crystal & symmetry & theory & remark & energy of formation [eV per atom] \\
\hline
Zn2OSe & I-42d & r²SCAN & - & -1.1 \\
Co2Ni2RuSi10 & R3m, rhombohedral & MACE-MPA-0 (machine-learned potential) & - & -0.4 \\
FInO3Sr2 & P4/nmm, tetragonal & optB86b-vdW & doubtful: it includes the strain energy of another functional's geometry & -2.7 \\
Al2TaTi4W3 & P4mm, tetragonal & r²SCAN & - & -0.2 \\
ordered Ca0.5Sr0.5S0.5Te0.5 & R3m, rhombohedral & optB88-vdW & - & -2.2 \\
Hf2InTa & P4/mmm, tetragonal & r²SCAN & - & -0.1 \\
ordered BaSn0.25Ge0.75O3 & P1, triclinic & r²SCAN & - & -2.4 \\
Ag2AuIn & P4/mmm, tetragonal & PET-OMAD-S (machine-learned potential) & - & -0.1 \\
Al12Mg16Mn & Cm, monoclinic & r²SCAN & - & 0.0 \\
L12 Cu3Fe & Pm-3m, cubic & WC & not the ground state & 0.2 \\
C14H18ClN3O4 & P-1, triclinic & r2SCAN+rVV10 & - & -0.3 \\
BrCl5K2Ti & I4mm, tetragonal & PBEsol & - & -1.8 \\
ordered Cd0.5Hg0.5Se0.75S0.25 & Pm, monoclinic & PBEsol & - & -0.4 \\
BSe3Tl3 & P21/m, monoclinic & r2SCAN+rVV10 & - & -0.4 \\
Bi2FeLa6 & Fm-3m, cubic & r2SCAN+rVV10 & - & -0.5 \\
Ga2Sc & Cmcm, orthorhombic & BEEF-vdW & - & -0.5 \\